r2SCAN+rVV10 and r2SCAN predicts that Rb$_{2}$TeSe$_{2}$ (Cmc2$_{1}$, no. 36) has a frequency of the strongest IR mode of 184 cm^-1, a band strength A of the most intense IR absorption of 309 km/mol, a total infrared intensity of 637 km/mol and an ω$_{LO}$,max of 218 cm^-1.